DFT results

Task: estimate the PET-MAD-S 1.6 (machine-learned potential) result for orthorhombic Mg3ZnO4 (magnesium zinc oxide) (Cmmm, #65).
Answer: average κL at 300 K 16.99 W/(m K) and orientation-averaged phonon thermal conductivity at 300 K for isotopically pure material 17.72 W/(m K)